First-principles data

Calculations on Vac(O) in natrotantite (Na2O11Ta4) (Wyckoff site 36f, x = 0.03, y = 0.28, z = 0.53, optimal growth conditions for forming this defect) with r²SCAN with HSE06 band edges (remark: further charges may be stable) yield an energy of formation for net charge +2 with the electron chemical potential at the VBM of -5.92 eV, an energy of formation for net charge +1 with the electron chemical potential at the VBM of -1.80 eV and an energy of formation for net charge 0 with the electron chemical potential at the VBM of 2.57 eV. With r2SCAN, we obtain for BBa2PPd6 (space group R-3m) an unscreened free-carrier plasma energy ħω_p of 2.31 eV, a smallest eigenvalue of the unscreened plasma frequency tensor of 1.98 eV, a ħω of the lowest plasmon of 11.02 eV, a plasmonic quality factor −ε_1/ε_2 at 633 nm of 0.01, a solar absorptance α_s (opaque) of 50 % and a luminous transmittance of a 10 nm thick film of 35 %. Calculations on CoFeSi2Sr (space group I-4m2) (biaxially strained by +2.25% in the (001) plane, cell otherwise fixed) with PBEsol yield a softest optical mode frequency at q = 0 (negative if unstable) of 145.7 1/cm. Calculations on Ag2GeSn3Te6 (space group C2/m) with SOGGA (remark: doubtful: it includes the strain energy of another functional's geometry) yield a heat of formation of -0.17 eV/atom. With PBEsol, we obtain for As3Mo2 (space group C2/m) (+1% [001] uniaxial strain) an electronic DOS in a window of about ±0.2 eV centered on the Fermi energy of 0.397 states/eV per atom, a strain energy of 0.941 meV/atom and a uniaxial stress σ (positive in tension) of 1.758 GPa. Calculations on an electron trapped by its own lattice distortion in HLaPo (space group P-6m2) with r2SCAN (remark: no self-trapped carrier was found) yield a trapping energy of 0.00 eV. With r2SCAN, we obtain for In2O6Te (space group Pnnm) an average Bader charge of In of 2.03 e, an average Bader charge of Te of 3.43 e and an average Bader charge of O of -1.25 e. With r²SCAN+rVV10, we obtain for Dy3Na3Se8Sn (space group R-3m) a valence-band separation E_v1 − E_v2 of 0.00 eV.